Calculations on Heusler Ni2LiGe (space group #225) with r2SCAN yield a density ρ of 7.38 g/cm³, a cohesive energy per atom of 4.01 eV per atom and a total density of states (TDOS) at EF of 0.59 per eV per atom.